r2SCAN gives ordered Ta0.75Nb0.25Cr2 (P3m1) a Fermi-level DOS including spin-orbit effects of 0.82 per eV per atom and an atomisation energy per atom including spin-orbit effects of 4.64 eV per atom.
r2SCAN gives CaPd4Sn2 (I4/mcm) a Fermi-level DOS including spin-orbit effects of 0.36 per eV per atom.
r2SCAN gives CuPd2Te2 (Ibam) a Fermi-level DOS including spin-orbit effects of 0.55 per eV per atom.
r²SCAN+rVV10 gives BaAgAuSb2 (P4/nmm) a Fermi-level DOS including spin-orbit effects of 0.35 per eV per atom.
r2SCAN gives Rh2Pt2Zn (C2/m) a Fermi-level DOS including spin-orbit effects of 0.87 per eV per atom and an atomisation energy per atom including spin-orbit effects of 4.68 eV per atom.
r2SCAN gives Hf3Mo2Ag (P4/mmm) a Fermi-level DOS including spin-orbit effects of 0.84 per eV per atom.
r2SCAN gives La6Al2Sn (Immm) a Fermi-level DOS including spin-orbit effects of 0.90 per eV per atom.
r2SCAN predicts that Pd4Au3 (Immm) has a Fermi-level DOS including spin-orbit effects of 0.86 per eV per atom.
r2SCAN gives SrPtSi (P213) a Fermi-level DOS including spin-orbit effects of 0.17 per eV per atom.
r2SCAN gives Ca4PdSn (C2/c) a Fermi-level DOS including spin-orbit effects of 0.51 per eV per atom.
r2SCAN predicts that Sc3Au2Al (P4/mmm) has a Fermi-level DOS including spin-orbit effects of 0.51 per eV per atom.
r2SCAN gives Pt2ZnAl3 (Pmc21) a Fermi-level DOS including spin-orbit effects of 0.17 per eV per atom and an atomisation energy per atom including spin-orbit effects of 4.57 eV per atom.
r2SCAN predicts that MgRhCuAu (Pmmm) has a Fermi-level DOS including spin-orbit effects of 0.60 per eV per atom.
r2SCAN predicts that Ca2MgTaO6 (P21/c) has a Fermi-level DOS including spin-orbit effects of 0.60 per eV per atom and an atomisation energy per atom including spin-orbit effects of 6.04 eV per atom.
r2SCAN predicts that PtTi3Se6 (R-3) has a Fermi-level DOS including spin-orbit effects of 0.34 per eV per atom.
r2SCAN gives Hf3CSe3 (P21/m) a Fermi-level DOS including spin-orbit effects of 0.20 per eV per atom.